Calculated properties

| formula | space group | method | result | measured |
|---|---|---|---|---|
| Na3In(PO4)2 | C2/m, no. 12 | r²SCAN | high-frequency dielectric constant ε∞ 2.64; vibrational part of the static dielectric constant 9.71; refractive index 1.62; Δn 0.051; reflectance in the transparent region below the gap 0.057; electronic polarizability 14.0 Å³ per formula unit | - |
| Al2CO | R-3m | HSE | high-frequency dielectric constant ε∞ 5.27; refractive index 2.30; Δn 0.129; reflectance in the transparent region below the gap 0.155; electronic polarizability 5.56 Å³ per formula unit | Al2CO (hexagonal, P63mc): refractive index 2.16 (at 589 nm, along c) |
| cadmium manganite | I4_1/amd, no. 141 | r²SCAN+U and HSE06 | high-frequency dielectric constant ε∞ 4.62; vibrational part of the static dielectric constant 6.75; refractive index 2.15; Δn 0.237; reflectance in the transparent region below the gap 0.133; electronic polarizability 11.0 Å³ per formula unit | - |
| Fe2PdO5 | C2/c, no. 15 | HSE | high-frequency dielectric constant ε∞ 7.55; refractive index 2.75; Δn 0.210; reflectance in the transparent region below the gap 0.218; electronic polarizability 13.9 Å³ per formula unit | - |